Simulation summary

FeNiPt₂ (P4/mmm) by r²SCAN -> net magnetic moment per formula unit 5.15 μB
As₂Cs₂Sn (Ibam) by HSE06 -> net moment 0.00 μB per formula unit
O₅Se₂Zn (Pbcn) by r2SCAN+rVV10 -> magnetic moment 0.00 μB per formula unit
MnFePd3Ni3 (C2/m) by TASK (remark: another spin order may be lower) -> magnetic moment per formula unit 10.43 μB
Fe₆Ge₂P (P6̄2m) by r²SCAN -> magnetic moment per formula unit 12.67 μB
BFe₂Ni (Pnma) by PBEsol -> total spin moment 4.07 μB/formula unit
MnFeO3 (Pnma) by r²SCAN -> net moment 0.00 μB/formula unit
Bi₉Lu₆PbTe₂₄ (R3m) by r2SCAN+rVV10 -> net magnetic moment per formula unit 0.00 μB
Sr2OsRhO6 (R-3) by PBEsol (remark: another spin order may be lower) -> total spin moment 2.60 μB/formula unit
CoCu₂O₄ (Fd3̄m) by r²SCAN -> total spin moment per formula unit 0.69 μB
CaGa2O4 (Pna21) by r2SCANh -> net moment 0.00 μB/formula unit
Br₂CsMn₂Sb (Cmm2) by r²SCAN -> total magnetic moment 1.64 μB per formula unit
SrMnF4 (I4/mcm) by PBEsol+U (remark: other calculations of this phase find no net moment) -> net moment per formula unit 5.00 μB
AlGa₁₄NiO₂₄ (P1) by r²SCAN (remark: the magnetic order is undecided) -> magnetic moment 3.00 μB per formula unit
BiCl₂I (Cmcm) by r2SCAN+rVV10 -> net magnetic moment per formula unit 0.00 μB
Al₇GaZn₄ (P3m1) by r²SCAN -> total magnetic moment 0.00 μB per formula unit
La4Pd3Cu (Pmm2) by r²SCAN -> net moment 0.00 μB/formula unit
Cd₅SSe₄ (P3m1) by r2SCAN+rVV10 -> net magnetic moment per formula unit 0.00 μB
Cs₂I₂STl₂ (I4/mmm) by r2SCAN+rVV10 -> total magnetic moment per formula unit 0.00 μB
GeIrO₄ (I4₁md) by r²SCAN -> net moment 0.00 μB/formula unit
H₄HgRb₂ (P2₁/m) by r²SCAN -> magnetic moment 0.00 μB per formula unit
NNbO (I4₁md) by r2SCAN+rVV10 -> magnetic moment 0.00 μB/formula unit
CaCuSi₂ (Cmcm) by r²SCAN -> magnetic moment 0.00 μB/formula unit
Al₈Cu₄Eu (I4/mmm) by r²SCAN -> total magnetic moment per formula unit 0.00 μB
AlB₆W₂ (R3̄m) by r²SCAN -> total magnetic moment 0.00 μB per formula unit
CoInY₂ (P4/mmm) by r²SCAN (remark: the magnetic order is undecided) -> net moment 0.83 μB per formula unit
Ag₃Mg₄ (I4/mmm) by r²SCAN -> net magnetic moment 0.00 μB/formula unit
TiMo2CrC4 (Pmm2) by PBEsol -> total spin moment 0.45 μB per formula unit
BaCr2SnS5 (P-1) by r²SCAN -> total spin moment 0.00 μB/formula unit
MoO₅V (Pnma) by r2SCAN+U -> total spin moment 0.00 μB per formula unit
As₃CuInSbSi₂ (P1) by r²SCAN -> magnetic moment 0.00 μB per formula unit
IrNbSi (F4̄3m) by r²SCAN -> net moment 0.00 μB/formula unit